Simulation summary

Crystal  Space group  Theory  Photon energy at α = 5 × 10⁴ cm⁻¹ for an insulator in DMFT [eV]  Share of incident solar energy absorbed by a 200 nm thin film in DMFT [%]  DMFT-calculated linear absorption coefficient for 633 nm light [per μm]  DMFT-calculated reflectivity R at λ = 633 nm [%]  Paramagnetic band gap in the DMFT optical calculation [eV]
SrNi2V2O8  #110  r2SCAN+DMFT at 600 K with no U on the anions  3.0  4.9  0.0  15  3.0